According to DFT-r2SCAN, Hf$_3$O$_3$N$_2$ (space group Cmcm, #63) has a mean net atomic charge of Hf from Bader analysis of 2.58 e, a mean net atomic charge of O from Bader analysis of -1.39 e and a mean net atomic charge of N from Bader analysis of -1.80 e. According to DFT-r2SCAN, Mg$_4$HfZn$_5$ (space group P4/mmm, #123) has a plasma frequency of 5.45 eV, an RMS Fermi velocity of 8.14 ×10⁵ m/s, a bulk resistivity × electron mean free path of 14.4 ×10⁻¹⁶ Ω m², a minimum unscreened plasma frequency of 4.40 eV, a largest principal plasma frequency of 5.91 eV and a product of bulk resistivity and mean free path (ρ$_{0λ}$) along the optimal axis of 12.8 ×10⁻¹⁶ Ω m². According to r2SCAN with HSE06 band edges, the point defect Ni$_{\mathrm{Ge}}$ in BeGeAs$_2$ (space group I-42d, #122) has a zero-phonon line for hole capture in charge state -2 of 0.94 eV, a structural relaxation energy after a defect of charge -2 captures a hole of 0.13 eV, a mean energy of the phonons coupled to hole capture by a centre of charge -2 of 26 meV, a lower limit of the Huang-Rhys parameter for hole capture at q = -2 of 5.1, a classical hole capture barrier (q = -2) of 1.22 eV and an emission peak energy for radiative hole capture in charge state -2 of 0.81 eV. At the DFT-r2SCAN level, ScNbFe$_2$ (space group Fm-3m, #225) shows an AFM ordering temperature (T$_N$) of 539 K, a mean-field estimate of the ordering temperature of 722 K, a width of the magnon spectrum of 417 meV, a max. magnon speed of 78 km/s and a velocity of the slowest spin waves of 58 km/s. At the r2SCAN+rVV10 with HSE06 band edges level, a Pca2$_1$ ZrO$_2$(110)/F-43m NbRuSb(110) stack shows a VBM of the film relative to the substrate of -3.76 eV and a CBM of the film relative to the substrate of 0.75 eV. According to r2SCAN with HSE06's shift, a-Zr$_{0.71}$Ta$_{0.29}$O$_{2.145}$ (remark: a learned potential made the glass) has a calculated Tauc gap of 4.866 eV and a n (λ = 633 nm) of 2.149. At the r2SCAN+rVV10 with HSE06 band edges level, a Fm-3m HfO$_2$(110)/Pm-3m KTaO$_3$(110) stack shows a VBM of the film relative to the substrate of 0.79 eV and a CBM of the film relative to the substrate of 2.79 eV. According to DFT-r2SCAN, Ba$_4$Hf$_3$O$_{10}$ (space group I4/mmm, #139) (shear strain of +1.5% between the [100] and [001] directions) has a min. optical phonon freq. at Γ (imag. as negative) of 51.96 cm-1. According to r2SCAN with HSE06 band edges, the point defect Co$_{\mathrm{i}}$ in w-aluminum nitride (remark: further charges may be stable) has a no. of unpaired electrons for defect charge +3 of 0.00, a no. of unpaired electrons for defect charge +1 of 2, a no. of unpaired electrons for defect charge 0 of 1 and a no. of unpaired electrons for defect charge -1 of 0.00. At the r2SCAN with HSE06 band edges level, the point defect F$_{\mathrm{O}}$ in Sr$_4$Nb$_2$O$_9$ (space group P6$_3$/m, #176) (6h site at (0.45, 0.04, 0.25)) shows a zero-phonon line for hole capture in charge state 0 of 4.20 eV, a structural relaxation energy after a defect of charge 0 captures a hole of 1.38 eV, a mean energy of the phonons coupled to hole capture by a centre of charge 0 of 59 meV, a lower limit of the Huang-Rhys parameter for hole capture at q = 0 of 23.2 and an emission peak energy for radiative hole capture in charge state 0 of 2.83 eV. According to DFT-r2SCAN, LaZr$_2$Ni$_9$ (space group R-3m, #166) has a bulk modulus of 166 GPa. At the DFT-r2SCAN level, AgMgF$_3$ (space group Pnma, #62) shows an electron effective mass m* of 0.49 m₀. According to DFT (LDA), HfVS2Se2 (space group P2/m) has an electronic density of states near the Fermi level (within about 0.4 eV) of 0.561 states/eV per atom, a spin polarization near the Fermi level of 66.18 % and a maximum site-projected spin moment of 1.169 μB. According to a hydrogen-like model (on r2SCAN's band mass), the point defect Ag$_{\mathrm{i}}$ in In$_4$GeSe$_4$ (space group Pa-3, #205) (remark: a hydrogen-like estimate) has a donor depth below E$_c$ of 0.01 eV and a deepest defect energy level (above the VBM or below the CBM, whichever is closer) of 0.01 eV. At the HSE06 + spin-orbit coupling level, holes in rock-salt MgS (space group Fm-3m) shows a thermopower S with 1e+18 carriers/cm³ at room temperature of 623 μV K⁻¹, a thermopower S with 1e+19 carriers/cm³ at room temperature of 426 μV K⁻¹, a thermopower S with 1e+20 carriers/cm³ at room temperature of 240 μV K⁻¹ and a thermopower S with 1e+21 carriers/cm³ at room temperature of 94 μV K⁻¹. At the r2SCAN+rVV10 level, CsZr$_8$W$_{44}$Bi$_8$ (space group P4/mmm, #123) shows a theoretical density of 14.22 g cm⁻³, a formation energy with respect to competing phases of 96 meV atom⁻¹, an atomization energy per atom of 7.23 eV per atom and a density of states at the Fermi energy of 0.36 per eV per atom. According to r2SCAN with HSE06 band edges, the point defect La$_{\mathrm{Y}}$ in yttrium carbonate (Y$_2$(CO$_3$)$_3$) (space group I2$_1$3, #199) has a (0/2−) transition level above the valence band of 6.45 eV, a (0/2−) transition level below the conduction band of 1.28 eV, a (2−/3−) triple acceptor level above the valence band of 6.95 eV and a (2−/3−) triple acceptor level below the conduction band of 0.78 eV. At the DFT-r2SCAN level, alpha-lithium aluminum hexahydride(21-34) surface (terminated by Li$_2$H$_3$ over Li$_2$Al$_2$H$_6$) shows a position of filled surface states above the valence band edge of 0.34 eV, an unoccupied surface-state position below the conduction band edge of 0.24 eV and a direction-averaged surface stress (tensile positive) of 0.3 N/m. According to DFT-r2SCAN, KOsSbO6 (space group Imma) has a density of states at the Fermi energy including spin-orbit interaction of 0.35 per eV per atom. At the DFT-r2SCAN level, Mg2(AsO4)F (space group Cc) shows a Pugh ratio (K/G) of 1.99, a longitudinal sound velocity v$_L$ of 7.05 km/s, a transverse speed of sound of 3.87 km/s, a v$_m$ of 4.31 km/s, a θ$_D$ of 566 K and a theoretical minimum κ$_L$ of 1.6 W/mK. At the DFT-r2SCAN level, gudmundite (FeSbS) (at 600 kelvin) shows a size of cubic forces relative to harmonic forces in per cent for classical thermal motion of 18, a percent 4-phonon contribution to τ⁻¹ of heat-carrying phonons of 3 and a tunnelling contribution as a percentage of thermal conductivity of 2. At the HSE06+D3 level, BiSb3S2Se2Te2 (space group Pm) (-3.6% uniaxial strain along [100], other dimensions held) shows a calculated smallest direct gap of 0.626 eV, an elastic strain energy of 9.101 meV atom⁻¹ and a uniaxial stress (+ tensile, − compressive) of -2.889 GPa. At the DFT-r2SCAN level, Mg$_4$VO$_5$ (space group I4/m, #87) shows a shear modulus G of 128 GPa and a Young's modulus E of 308 GPa. At the DFT-r2SCAN level, Sr$_3$Th$_3$UN$_8$ (space group R-3m, #166) shows a calculated direct band gap of 1.65 eV and a bandgap calculated with spin–orbit coupling (SOC) of 1.09 eV. According to DFT-r2SCAN, Ca$_2$Pt$_3$AgSn$_4$ (space group P-4m2, #115) has an imaginary part of the interband dielectric function at 0.5 eV of 89, an imaginary part of the interband dielectric function at 0.75 eV of 44, an imaginary part of the interband dielectric function at 1 eV of 25, an imaginary part of the interband dielectric function at 1.25 eV of 19, an imaginary part of the interband dielectric function at 1.5 eV of 17 and an imaginary part of the interband dielectric function at 2 eV of 12. At the DFT-r2SCAN level, LaMg$_2$Cu$_2$Ge$_2$ (space group R-3m, #166) shows an EFG V$_{zz}$ (La) of 1.05 ×10²¹ V/m², an electric field gradient asymmetry η at the lanthanum nucleus of 0.00, a La quadrupolar coupling constant C$_Q$ (absolute value) of 5.22 MHz, a highest-frequency La NQR line of 1.12 MHz, an EFG V$_{zz}$ (Mg) of 0.38 ×10²¹ V/m² and an electric field gradient asymmetry η at the magnesium nucleus of 0.00. According to r2SCAN+rVV10, RbTcCl$_6$ (space group R-3m, #166) has an imaginary part of the interband dielectric function at 0.5 eV of 3.2, an imaginary part of the interband dielectric function at 0.75 eV of 1.7, an imaginary part of the interband dielectric function at 1 eV of 1.9, an imaginary part of the interband dielectric function at 1.25 eV of 0.97, an imaginary part of the interband dielectric function at 1.5 eV of 0.97 and an imaginary part of the interband dielectric function at 2 eV of 2.2. According to DFT-PBEsol, InSn (space group P4/mmm, #123) has a min. optical phonon freq. at Γ (imag. as negative) of 26.19 cm-1. According to r2SCAN+rVV10, a-Ge$_{10}$Sb$_{29}$Se$_{61}$ (remark: a learned potential made the glass) has an ε$_∞$ of 9.46 and a static dielectric constant of 23.9. According to DFT-r2SCAN, V$_6$MnGa (space group Pm-3, #200) has a T$_C$ of 412 K, a mean-field estimate of the ordering temperature of 558 K and a width of the magnon spectrum of 328 meV. According to DFT-PBEsol, BiTeS (space group C2/m, #12) ((001) plane strained biaxially by -2%) has a lattice constant a of 14.53 Å, a unit-cell parameter b of 4.181 Å, a unit-cell parameter c of 5.651 Å, a theoretical density of 7.139 g cm⁻³, an average nearest-neighbour interatomic distance of 2.759 Å and a d$_{min}$(S–first shell) of 2.700 Å. At the DFT-r2SCAN level, BaTiTeO6 (space group P-31c) shows an elastic tensor component C$_{11}$ of 209 GPa, an elastic tensor component C$_{12}$ of 104 GPa, an elastic tensor component C$_{13}$ of 52.1 GPa, an elastic tensor component C$_{33}$ of 110 GPa, an elastic tensor component C$_{44}$ of 35.2 GPa and an elastic tensor component C$_{15}$ of 17.7 GPa.